Simulation summary

Task: estimate the PBEsol result for A15 Ta₃Au.
Answer: lowest optical phonon at the zone centre (negative if imaginary) 77.41 cm⁻¹, mean linear thermal expansion coefficient at 300 K 7.361 10⁻⁶/K, mean Grüneisen parameter at 300 K 2.030, heat capacity at constant pressure at 300 K 101.72 J/(mol K) and entropy at 298.15 K 169.76 J/(mol K)

Task: estimate the r²SCAN+rVV10 result for CuAl2Cl8 [P21/c].
Answer: vibrational entropy (50 K) 63 J/(mol K), vibrational entropy (100 K) 151 J/(mol K), vibrational entropy (200 K) 284 J/(mol K), vibrational entropy (298 K) 376 J/(mol K), vibrational entropy (600 K) 557 J/(mol K) and vibrational entropy (1000 K) 694 J/(mol K)

Task: estimate the r²SCAN result for TiSn(PO₄)₂ [P2₁/m, monoclinic].
Answer: isochoric heat capacity (50 K) 32 J/(mol K), isochoric heat capacity (100 K) 80 J/(mol K), isochoric heat capacity (200 K) 152 J/(mol K), isochoric heat capacity (298 K) 198 J/(mol K), isochoric heat capacity (600 K) 260 J/(mol K) and isochoric heat capacity (1000 K) 283 J/(mol K)

Q: What does r²SCAN give for NdNiGa₄ [Cmcm, orthorhombic]?
A: The energy above hull is 30 meV/atom, the states at Fermi level is 0.32 per eV per atom, the unenhanced Sommerfeld coefficient is 4.56 mJ/(mol K²) and the density is 7.59 g/cm³.

Task: estimate the r²SCAN result for Fr₂RbZnF₆ [Fm3̄m, cubic].
Answer: energy above hull 0.0 meV/atom, states at Fermi level 0.72 per eV per atom, unenhanced Sommerfeld coefficient 16.9 mJ/(mol K²), density 5.95 g/cm³ and formation energy with spin-orbit coupling -2.598 eV/atom

Q: What does r²SCAN give for K₂SnO₂ [P2₁2₁2₁, orthorhombic]?
A: The isochoric heat capacity (50 K) is 37.5 J/(mol K), the isochoric heat capacity (100 K) is 70.5 J/(mol K), the isochoric heat capacity (200 K) is 99.5 J/(mol K), the isochoric heat capacity (298 K) is 110.5 J/(mol K), the isochoric heat capacity (600 K) is 120.5 J/(mol K) and the isochoric heat capacity (1000 K) is 123.0 J/(mol K).

Task: estimate the r²SCAN result for Hf₄InN [P2/m, monoclinic].
Answer: energy above hull 70 meV/atom, cohesive energy 6.18 eV/atom, states at Fermi level 0.42 per eV per atom, unenhanced Sommerfeld coefficient 5.88 mJ/(mol K²), density 12.45 g/cm³ and formation energy with spin-orbit coupling -0.741 eV/atom

Task: estimate the r²SCAN result for SrMoO4 [Cmcm].
Answer: isochoric heat capacity (50 K) 30.0 J/(mol K), isochoric heat capacity (100 K) 63.6 J/(mol K), isochoric heat capacity (200 K) 97.8 J/(mol K), isochoric heat capacity (298 K) 114.6 J/(mol K), isochoric heat capacity (600 K) 136.8 J/(mol K) and isochoric heat capacity (1000 K) 144.6 J/(mol K)
In the lab, SrMoO4 (I41/a) shows a heat capacity of 117.1 J/(mol K) (298 K).

Task: estimate the r²SCAN+rVV10 result for Ba₂AuBi [P4/mmm, tetragonal].
Answer: energy above hull 117 meV/atom, cohesive energy 3.64 eV/atom, states at Fermi level 0.32 per eV per atom, unenhanced Sommerfeld coefficient 3.04 mJ/(mol K²), density 7.94 g/cm³ and formation energy with spin-orbit coupling -0.921 eV/atom

Task: estimate the r²SCAN, harmonic result for HgIn14Ge6S28 [P-1].
Answer: ratio of the lowest phonon gap's upper edge to its lower (1 if there is no gap) by r2SCAN 1, zero-point energy by r2SCAN 32.3 meV per atom and vibrational entropy at 298 K by r2SCAN 1725 J/(mol K)

Task: estimate the r²SCAN result for TiRhPdGa [I4̄m2, tetragonal].
Answer: energy above hull 6 meV/atom, cohesive energy 5.08 eV/atom, states at Fermi level 0.22 per eV per atom, unenhanced Sommerfeld coefficient 2.12 mJ/(mol K²) and density 9.44 g/cm³

Task: estimate the r²SCAN+rVV10 result for Ba₅As₂ [C2/c, monoclinic].
Answer: energy above hull 31 meV/atom, cohesive energy 3.42 eV/atom, states at Fermi level 0.50 per eV per atom, unenhanced Sommerfeld coefficient 8.33 mJ/(mol K²) and density 4.73 g/cm³

Task: estimate the PBEsol+DMFT result for CsCl-type ruthenium aluminide (RuAl).
Answer: electronic heat capacity coefficient γ 4.562 mJ/(mol K²)

Task: estimate the r²SCAN+rVV10 result for Y₆Si₂AsTe₃ [C2/m, monoclinic].
Answer: energy above hull 0.0 meV/atom, cohesive energy 5.34 eV/atom, states at Fermi level 0.20 per eV per atom, unenhanced Sommerfeld coefficient 5.6 mJ/(mol K²), density 5.36 g/cm³ and formation energy with spin-orbit coupling -1.484 eV/atom

Q: What does r²SCAN give for Fe₃Co₄Al [P4/mmm, tetragonal]?
A: The energy above hull is 0.0 meV/atom, the cohesive energy is 4.87 eV/atom, the states at Fermi level is 0.18 per eV per atom, the unenhanced Sommerfeld coefficient is 3.36 mJ/(mol K²) and the density is 7.81 g/cm³.

Task: estimate the r²SCAN result for Y₂Rh₃Sb [P6₃/mmc, hexagonal].
Answer: energy above hull 36 meV/atom, cohesive energy 5.43 eV/atom, states at Fermi level 0.45 per eV per atom, unenhanced Sommerfeld coefficient 6.36 mJ/(mol K²), density 8.93 g/cm³ and formation energy with spin-orbit coupling -0.905 eV/atom